Ba$_4$Sn$_3$O$_{10}$ in I4/mmm, No. 139, barium-on-tin antisite (BaSn), site 2a at 0 0 0 by r²SCAN with HSE06 band edges -> number of unpaired electrons (q = -1) 1, number of unpaired electrons (q = -2) 0.00
Al$_6$NP$_4$As in P3m1, No. 156 by GFN1-xTB (tight binding) -> lowest ω$_{opt}$(Γ) (< 0 if imaginary) 40.36 cm⁻¹
MnP-type PdGe in Pnma, No. 62, dilute Ti impurity by r2SCAN meta-GGA (remark: it replaces Pd; with a chemical potential of -0.84 eV for the replaced atom) -> solution energy relative to the elemental solute -0.52 eV
MnInF3 in Ama2 by r²SCAN+U shifted to the HSE06 gap -> direct optical absorption onset E$_{onset}$ at 1 μm⁻¹ 3.59 eV, calculated excess of the optical onset over the energy gap 0.56 eV, direct optical absorption onset E$_{onset}$ at 10 μm⁻¹ 3.75 eV, linear absorption coefficient (direct transitions, 589 nm) 0.00 per μm, limiting efficiency of a 0.5-micrometre-thick solar cell based on the direct absorption spectrum 0.9 %